Computed values

Q: What does MACE-MPA-0 (machine-learned potential) give for L12 Ni3Pt (Pm-3m)?
A: The volume of the unit cell is 48.85 Å³ and the number of atoms in the cell is 4.